compound  space group  functional  spin polarisation of the current [%]
MnMo6Te6  #12  r²SCAN+rVV10  -24
Rb2Ce2ScS6  #12  r²SCAN+rVV10  100
ZrCl  P-3m1  r²SCAN+rVV10  53
FrCuNiF6  #74  r²SCAN+U  100
VW2Se4S2  #156  r²SCAN+rVV10  57
Cs3PaPu2Te6  #12  r²SCAN+rVV10  100
Rb3Ag2NiCl8  #164  r²SCAN+U+rVV10  100